Simulation summary

Tin-119 Mössbauer spectra of BCTSe (Ama2) was studied in r2SCAN+rVV10, where its isomer shift (IS) at the Sn site relative to CaSnO<sub>3</sub> or SnO<sub>2</sub> equals 1.80 mm/s, its quadrupole splitting (QS) at the Sn site equals 0.32 mm/s, its V<sub>zz</sub>(Sn) equals -3.77 ×10²¹ V/m² and its quadrupole asymmetry parameter for tin equals 0.43.
Within DFT (r2SCAN), Ba2Pd2Al (C2/c) is found to have a L* (CIELAB colour) of 78, a CIELAB a* (+ red, − green) of 1, a color parameter b* of 7 and a chroma (C*<sub>ab</sub>) of 7.
RbCu4S3 (P4/mmm) was studied in DFT (r2SCAN), where its V<sub>zz</sub>(Rb) equals -2.54 ×10²¹ V/m², its quadrupole asymmetry parameter for rubidium equals 0.00, its modulus of the rubidium nuclear quadrupole coupling e²Qq/h equals 8.20 MHz, its highest Rb NQR frequency equals 4.10 MHz, its V<sub>zz</sub>(Cu) equals -4.19 ×10²¹ V/m² and its quadrupole asymmetry parameter for copper equals 0.21.
Ba<sub>2</sub>SeH<sub>2</sub> (I4/mmm) (+1.6% [100] uniaxial strain, lateral dimensions fixed) was studied in DFT (r2SCAN), where its CBM effective mass equals 0.50 mₑ.
Within rev-vdW-DF2, Sn<sub>2</sub>MoS<sub>2</sub>Se<sub>4</sub> (C2/m) is found to have a DOS near E<sub>F</sub> (about ±0.2 eV) of 0.523 states/eV per atom and a maximum site-projected spin moment of 0.473 μ_B.
Within hybrid DFT (HSE06), phosphorus at the silicon position in Ga<sub>2</sub>ZnSiAs<sub>4</sub> (I-42m) is found to have a donor level (+1/0) above E<sub>v</sub> of 1.40 eV, a donor level (+1/0) below E<sub>c</sub> of 0.28 eV, an acceptor level (0/-1) above E<sub>v</sub> of 1.48 eV and an acceptor level (0/-1) below E<sub>c</sub> of 0.20 eV.
Cs3Tl3CrBr8 (C2/m) was studied in r2SCAN+U+rVV10, where its nearest-neighbour bond length d(Cr–Br) equals 2.60 Å, its nearest-neighbour bond length d(Tl–Br) equals 3.28 Å and its nearest-neighbour bond length d(Cs–Br) equals 3.50 Å.
Within DFT (r2SCAN), Sc3AuN (Pm-3m) is found to have a net spin moment of 0.15 μ_B/atom.
Within SevenNet-l3i5 (machine-learned potential), Al<sub>4</sub>InRhY (P4/mmm) (remark: without LO-TO splitting) is found to have a highest-frequency Γ mode without LO–TO splitting of 326 cm-1.
NH<sub>6</sub>InP<sub>2</sub>O<sub>6</sub> (P6<sub>3</sub>mc) was studied in r2SCAN+rVV10, where its mass density equals 2.90 g/cm^3.
Hafnium at the germanium position adjacent to hafnium at the germanium position in α-quartz germanium oxide (P3<sub>1</sub>21) was studied in hybrid DFT (HSE06), where its M<sub>tot</sub> (q = +1) equals 1 μ_B and its M<sub>tot</sub> (q = 0) equals 0 μ_B.
CaS<sub>2</sub>O<sub>6</sub> (R3) was studied in r2SCAN+rVV10, where its basal-plane hole effective mass equals 12 mₑ and its hole effective mass along c equals 1.2 mₑ.
Within r2SCAN+rVV10, RbCuGa2Br8 (P-3) is found to have a basal-plane hole effective mass of 14 mₑ and a hole effective mass along c of 12 mₑ.
Within DFT (r2SCAN), Pd<sub>3</sub>NiHf<sub>3</sub>As<sub>4</sub> (Pm) (absolute temperature 300 K) (remark: metallic, and in good metals electrons carry most of the heat; the lattice part leaves out scattering by electrons, so may be too high) is found to have a lattice thermal conductivity of 2.8 W m⁻¹ K⁻¹, a phonon thermal conductivity of the isotopically pure crystal of 2.8 W m⁻¹ K⁻¹, a κ<sub>lat</sub> (grain size 100 nm) of 1.9 W m⁻¹ K⁻¹, a lattice thermal diffusivity α<sub>L</sub> of 1.2 mm²/s, a C<sub>V</sub>/V of 2.26 MJ/(m³ K) and a heat-capacity-weighted relative anharmonic linewidth (% of phonon frequency) of 1.9.
NdTbO<sub>2</sub>CN<sub>2</sub> (P3m1) was studied in DFT (r2SCAN), where its DOS effective mass m<sub>d</sub>* of the conduction band equals 0.86 mₑ, its effective DOS N<sub>c</sub> (T = 300 K) equals 2e+19 cm^-3, its spacing of the two lowest CBs equals 1.06 eV, its effective mass of a hole (m*<sub>h</sub>) equals 3.0 mₑ, its density of states effective mass of holes equals 7.6 mₑ and its N<sub>V</sub> (300 K) equals 5.3e+20 cm^-3.
Within DFT (r2SCAN), Ga<sub>2</sub>Mg<sub>3</sub>Sr<sub>2</sub> (C2/m) is found to have an E<sub>form</sub> of -0.28 eV/atom.
Ga<sub>3</sub>Rb (I-4m2) (absolute temperature 600 K) was studied in DFT (r2SCAN), where its cutoff frequency for 50% of the phonon heat transport in 100 nm grains equals 40 cm-1 and its cutoff frequency for 90% of the phonon heat transport in 100 nm grains equals 89 cm-1.
TaScP<sub>2</sub> (R3m) was studied in DFT (r2SCAN), where its occupation n_3d per Sc atom equals 1.9, its Sc 3d-band center vs. E<sub>F</sub> (occupied states) equals -3.42 eV, its occupation n_5d per Ta atom equals 4.1, its Ta 5d-band center vs. E<sub>F</sub> (occupied states) equals -3.38 eV, its occupation n_3p per P atom equals 3.8 and its P 3p-band center vs. E<sub>F</sub> (occupied states) equals -4.12 eV.
Within r2SCAN+rVV10 and r2SCAN, ZnKSb (P6<sub>3</sub>/mmc) is found to have a dimensionless Fröhlich coupling strength for electrons of 0.291, a stabilisation energy of the electron polaron of 5.6 meV, an electron effective mass including polaronic renormalisation of 0.094 mₑ, a Frohlich coupling strength for holes of 0.502 and a polaron binding energy E<sub>p</sub> (holes) of 9.6 meV.
Within DFT-PBEsol, InAgTiZr (P4mm) is found to have a room-temperature resistivity of 29.3 μΩ·cm.
TlCeP2S6 (P21/c) was studied in DFT (r2SCAN), where its formation energy relative to the convex hull equals 0.0 meV atom⁻¹, its energy of cohesion equals 4.02 eV/atom, its mass density equals 4.04 g/cm^3 and its ΔH<sub>f</sub> (incl. SOC) equals -0.951 eV/atom.
Within DFT (r2SCAN), Ni<sub>8</sub>Co<sub>2</sub>FeMn (Fmm2) is found to have a net spin moment of 1.31 μ_B/atom.
Within DFT (r2SCAN), YScAs<sub>2</sub>O<sub>8</sub> (I-4m2) is found to have a formation energy relative to the convex hull of 19 meV atom⁻¹, an energy of cohesion of 5.58 eV/atom and a mass density of 4.62 g/cm^3.
Within r2SCAN+rVV10, In<sub>2</sub>Cu<sub>2</sub>TeS<sub>3</sub> (C2) is found to have a mass density of 5.26 g/cm^3, a signed distance to the hull of all other phases (positive above) of 27 meV atom⁻¹ and an energy of cohesion of 3.69 eV/atom.
BiSn<sub>2</sub>Ca (P4/mmm) was studied in r2SCAN+rVV10, where its Drude plasma energy ħΩ_p equals 7.29 eV, its RMS Fermi velocity equals 10.3 ×10⁵ m/s, its figure of merit ρ<sub>0λ</sub> equals 10.3 ×10⁻¹⁶ Ω m², its minimum unscreened plasma frequency equals 6.70 eV, its max. plasma freq. equals 8.35 eV and its best-axis ρλ equals 8.29 ×10⁻¹⁶ Ω m².
Within DFT (r2SCAN), InZn<sub>2</sub>Au<sub>2</sub>Ba (P-3m1) is found to have a mean atoms-in-molecules (AIM) charge on Ba of 1.32 e, a mean atoms-in-molecules (AIM) charge on Au of -1.09 e, a mean atoms-in-molecules (AIM) charge on Zn of 0.17 e and a mean atoms-in-molecules (AIM) charge on In of 0.52 e.
Within DFT-PBEsol, Hf<sub>4</sub>NaN<sub>5</sub> (Immm) is found to have a line resistivity at 8 nm linewidth and 300 K (square cross-section) of 34.2 μΩ·cm.
Within hybrid DFT (HSE06), the hydrogen interstitial in Ga<sub>4</sub>CdP<sub>4</sub>S (R3m) is found to have a transition level (+1/-1) above E<sub>v</sub> of 1.38 eV and a transition level (+1/-1) below E<sub>c</sub> of 0.98 eV.
Within DFT (r2SCAN), Al<sub>6</sub>Mn (Cmcm) is found to have a C44 of 77.6 GPa, a C55 of 54.6 GPa and a C66 of 75.5 GPa.
Within r2SCAN+rVV10, niobium(IV) iodide (Cmc2<sub>1</sub>) is found to have an occupation n_4d per Nb atom of 4.0, a normalized first moment of the occupied Nb 4d projected density of states about the VBM of -2.63 eV, an occupation n_5p per I atom of 5.1 and a normalized first moment of the occupied I 5p projected density of states about the VBM of -2.41 eV.
Within DFT (r2SCAN), In<sub>3</sub>Zr (I4/mmm) is found to have a V<sub>zz</sub>(Zr) of -0.42 ×10²¹ V/m², a quadrupole asymmetry parameter for zirconium of 0.00, a modulus of the zirconium nuclear quadrupole coupling e²Qq/h of 1.79 MHz and a highest Zr NQR frequency of 0.536 MHz.
potassium chromium(III) sulfate (P-3) was studied in r2SCAN+U, where its mean Cr spin magnetic moment including the spin polarization it induces equals 3 μ_B.